crystal	symmetry	theory	result
Ba2SrHf2O7	I4/mmm	hybrid DFT (HSE06)	cell volume V (24 atoms) 372.1 Å³; volume per atom 15.50 Å³
cubic perovskite LaAlO3	-	DFT (r2SCAN)	cell volume V (5 atoms) 54.16 Å³; volume per atom 10.83 Å³